Computed values

When a monoclinic Zn3Mo2O9 (101)/rhombohedral SrZrN2 (10-14) stack is calculated with r2SCAN+rVV10, the separation work is 1.18 J/m2, the shortest interfacial contact distance is 1.85 angstrom and the potential step due to the interface dipole is 1.35 eV.
When an orthorhombic BaPd (010)/tetragonal CaO2 (001) stack is calculated with r2SCAN+rVV10 (remark: this method failed a lab check: work of separation), the separation work is 2.73 J/m2.
We ran r2SCAN+rVV10 on a rock-salt HoAs (100)/cubic ScF3 (110) stack, fit 3 (remark: this method failed a lab check: work of separation) and found that its separation work is 0.718 J/m2.
We ran r2SCAN+rVV10 on a tetragonal SnO2 (100)/rhombohedral Ga2O3 (10-11) stack and found that its separation work is 1.64 J/m2, its shortest interfacial contact distance is 1.88 angstrom and its potential step due to the interface dipole is 0.30 eV.
When a tetragonal InGaAs2 (001) [zincblende (100)]/orthorhombic CuSbS2 (001) stack is calculated with r2SCAN+rVV10, the separation work is 0.641 J/m2, the shortest interfacial contact distance is 2.60 angstrom and the potential step due to the interface dipole is 0.178 eV.
When a rhombohedral MgAl2Se4 (0001)/TiO2 (101) (I41/amd) stack is calculated with r2SCAN+rVV10, the separation work is 0.24 J/m2, the shortest interfacial contact distance is 3.03 angstrom and the potential step due to the interface dipole is -0.16 eV.
We ran r2SCAN+rVV10 on an orthorhombic InGaN2 (010) [wurtzite (10-10)]/monoclinic Nb2O5 (100) stack and found that its separation work is 1.37 J/m2, its shortest interfacial contact distance is 2.08 angstrom and its potential step due to the interface dipole is -1.18 eV.
When an orthorhombic HfSi (210)/CsCl-type LiTl (100) stack is calculated with r2SCAN+rVV10, the separation work is 1.41 J/m2, the shortest interfacial contact distance is 2.65 angstrom and the contact potential difference V_CPD is 0.35 eV.